Calculated properties

With r2SCAN, we obtain for hexagonal La2O3 (P-3m1) a vib. free energy (50 K) of 47 meV atom⁻¹, a vib. free energy (100 K) of 44 meV atom⁻¹, a vib. free energy (200 K) of 30 meV atom⁻¹, a vib. free energy (298 K) of 7 meV atom⁻¹, a vib. free energy (600 K) of -103 meV atom⁻¹ and a vib. free energy (1000 K) of -306 meV atom⁻¹.

With r²SCAN+rVV10, we obtain for BaSrAuSb (F-43m) a vib. free energy (50 K) of 11 meV atom⁻¹, a vib. free energy (100 K) of 1 meV atom⁻¹, a vib. free energy (200 K) of -37 meV atom⁻¹, a vib. free energy (298 K) of -86 meV atom⁻¹, a vib. free energy (600 K) of -283 meV atom⁻¹ and a vib. free energy (1000 K) of -604 meV atom⁻¹.